Calculated properties

## BeInAlTe$_2$Se$_2$ (space group C2)
PBEsol results
theoretical band gap: 0.73 eV

## K$_2$VF$_5$·H$_2$O (space group C2/c)
r²SCAN+U results
electron density of states mass: 19 m_e
effective density of conduction states at 300 K: 2.1e+21 per cm³
distance to the next conduction band of its spin: 0.00 eV
distance to the conduction bottom of the other spin: 1.25 eV
hole density of states mass: 17 m_e
effective density of valence states at 300 K: 1.7e+21 per cm³

## CoPd$_4$Ag (space group P4/mmm)
r2SCAN results
mean Bader basin volume (Co): 10.7 Å³
mean Bader basin volume (Pd): 15.6 Å³
mean Bader basin volume (Ag): 15.3 Å³

## KLaFe(CN)$_6$ (space group P$\bar{3}$1c)
HSE06 results
theoretical least direct gap: 5.20 eV
theoretical band gap with spin-orbit coupling: 5.10 eV

## ordered Hf$_{0.25}$Zr$_{0.5}$Ti$_{0.25}$N (space group P2/m)
r2SCAN results
permittivity at 633 nm (ε1): -13
permittivity at 633 nm (ε2): 3.0

## Co$_3$Pt$_4$Sb (space group P4/mmm)
r2SCAN results
magnetisation μ0M in r2SCAN: 0.67 T
self-consistent anisotropy field in r2SCAN: -4.9 T
self-consistent bound on the energy product in r2SCAN: 0 kJ/m³
self-consistent magnetic hardness κ in r2SCAN: 0.00

## Sr2NpTiO6 (space group C2/m)
HSE06 results
theoretical least direct gap: 2.92 eV

## CrRuP (space group P$\bar{6}$2m)
HSE06 results
theoretical band gap: 0.00 eV